The (2 0 1) face of Ba₂Ag₃InSn₄ intermetallic (C2) was studied in DFT (r2SCAN), where its work function φ equals 3.77 eV.
The (001) surface of TiBi4 (C2/c) (4.5 Å film) was studied in DFT (r2SCAN), where its work function φ equals 3.95 eV.
Within DFT (PBEsol), a (101) film of Sr2Sb2Te (about 12 Å thick (on the ordered crystal's own axes)) (remark: doubtful) is found to have a work function φ of 2.61 eV.
Within DFT (r2SCAN), a (0001)-oriented film of Ba (around 14 Å in thickness) is found to have a work function φ of 2.40 eV.